Simulation summary

We ran r2SCAN on Ho2ThAsSe2 (Immm, no. 71) and found that its shear modulus is 42 GPa and its Young's modulus is 108 GPa. We ran r2SCAN on BaRu2Sn2 (Fddd) and found that its shear modulus is 27 GPa and its Young's modulus is 72 GPa. We ran r2SCAN on Y3Au4In5 (P-43m) and found that its shear modulus is 28 GPa and its Young's modulus is 75 GPa. When Nb3PS3 (P6_3/m, no. 176) is calculated with r2SCAN, the shear modulus is 53 GPa and the Young's modulus is 135 GPa.